Calculated properties

| compound | symmetry | theory | cell volume (Z = 3) [Å³] |
|---|---|---|---|
| AuCuBr<sub>6</sub> | P-3, #147 | DFT-PBEsol | 625.8 |